compound  symmetry  case  method  result
C18H12N6  P-1  -  r2SCAN+rVV10  electron band mass 6.30 mₑ
stannite Ag2CdSnSe4  -  (110) biaxial strain, ε = +1.5%  r²SCAN  softest optical mode frequency at q = 0 (negative if unstable) 29.36 cm^-1
Hf2TiAgN  P4/mmm  -  r²SCAN  Ti quadrupolar coupling constant CQ (absolute value) 49.2 MHz; maximum titanium nuclear quadrupole resonance (NQR) frequency 10.5 MHz; electric field gradient Vzz at Ag -2.56 ×10²¹ V/m²; asymmetry parameter of the electric field gradient at Ag 0.28; electric field gradient Vzz at N -0.89 ×10²¹ V/m²; asymmetry parameter of the electric field gradient at N 0.04
LiNi2P3O10  P21/m  at 300 K  r2SCAN+U  percentage ratio of third-order to harmonic forces under classical thermal sampling 13; percent 4-phonon contribution to τ⁻¹ of heat-carrying phonons 10; tunnelling contribution as a percentage of thermal conductivity 8